Computed values

With r²SCAN, we obtain for Ca6Mg2C (space group Fm-3m) a lowest Γ-point phonon frequency excluding acoustic modes (imaginary reported as negative) of 46.22 1/cm, a linear CTE α_avg (300 K) of 15.90 ppm/K, an overall Grueneisen parameter (T = 300 K) of 0.979, a Cp(300 K) of 218.43 J/(mol K) and an entropy (298.15 K) of 316.62 J/(mol K).